Al3CoY (Pnma) | r²SCAN | L*: 73 | CIE 1976 a* coordinate: -3 | CIELAB b* (+ yellow, − blue): -5 | C*ab: 5